Simulation summary

monoclinic ZrO2, H_i-v_Zr by PBE0 (remark: the host may rearrange around v_Zr–H_i(0)) -> metastable transition level above valence band (0/-1) 2.15 eV
hexagonal La2O3 (space group P-3m1), v_O by HSE06 (remark: a level of v_O(-1) may be missing) -> metastable transition level above valence band (0/-1) 5.07 eV, metastable transition level below conduction band (0/-1) 0.24 eV, metastable transition level above valence band (-1/-2) 5.04 eV, metastable transition level below conduction band (-1/-2) 0.26 eV
alpha-Al2O3 (space group R-3c), O_i-C_Al by r2SCAN (remark: some electrons of C_Al–O_i(-5) may be the host's own; C_Al–O_i(-5) may not be converged) -> metastable transition level above valence band (-4/-5) 6.57 eV, metastable transition level above valence band (-5/-6) 7.01 eV
beta-Ga2O3, v_O-Mg_Ga by r2SCAN -> metastable transition level above valence band (+1/0) 2.45 eV, metastable transition level above valence band (0/-1) 1.70 eV
ZnTe, Al_Zn-Al_Zn by HSE06 -> metastable transition level above valence band (+2/+1) 2.17 eV, metastable transition level below conduction band (+2/+1) 0.07 eV, metastable transition level above valence band (+1/0) 1.31 eV, metastable transition level below conduction band (+1/0) 0.93 eV
m-HfO2, Mg_Hf-Ba_Hf by HSE06 (remark: the host may rearrange around Ba_Hf–Mg_Hf(-2)) -> metastable transition level above valence band (-1/-2) 1.02 eV, metastable transition level below conduction band (-1/-2) 4.66 eV, metastable transition level above valence band (-2/-3) 2.65 eV, metastable transition level below conduction band (-2/-3) 3.04 eV
zircon (ZrSiO4), v_O-v_O by HSE06 -> metastable transition level above valence band (+4/+3) 4.15 eV, metastable transition level below conduction band (+4/+3) 2.30 eV, metastable transition level above valence band (+3/+2) 2.69 eV, metastable transition level below conduction band (+3/+2) 3.76 eV, metastable transition level above valence band (+2/+1) 3.33 eV, metastable transition level below conduction band (+2/+1) 3.12 eV
bixbyite In2O3, Si_In-C_O by r2SCAN (remark: the host may rearrange around C_O–Si_In(+7); C_O–Si_In(+7) may not be converged) -> metastable transition level above valence band (+7/+6) 0.29 eV
AlN, v_N-O_N by PBE0 -> metastable transition level above valence band (+3/+2) 0.80 eV
C (space group Fd-3m), P on C's site next to Sn on C's site by HSE06 -> metastable transition level above valence band (+1/0) 4.24 eV, metastable transition level below conduction band (+1/0) 1.07 eV
HfZrO4 (space group Pc), Sr on Hf's site next to Ta on Hf's site, an ordered alloy by r2SCAN (remark: the host may rearrange around Sr_Hf–Ta_Hf(+1)) -> metastable transition level above valence band (+1/0) 0.26 eV
fluorite CaF2, Y_Ca by HSE06 (remark: the host may rearrange around Y_Ca(-1)) -> metastable transition level above valence band (0/-1) 8.73 eV, metastable transition level below conduction band (0/-1) 0.72 eV
cubic Y2O3 (space group Ia-3), Si_Y-Al_Y by r2SCAN -> metastable transition level above valence band (+1/0) 4.14 eV, metastable transition level above valence band (0/-1) 3.98 eV
InGaZnO4 (space group P2/m), v_Zn-N_O, alloy with ordered site occupancy by r2SCAN (remark: the host may rearrange around N_O–v_Zn(+5); N_O–v_Zn(+5) may not be converged; N_O–v_Zn can rearrange into a lower defect) -> metastable transition level above valence band (+5/+4) 0.10 eV
HfSiO4 (space group I4_1/amd), F_O-Al_Si by r2SCAN -> metastable transition level above valence band (0/-1) 6.08 eV
sinoite (Si2N2O), v_Si by r2SCAN (remark: v_Si can rearrange into a lower defect) -> metastable transition level above valence band (0/-1) 2.10 eV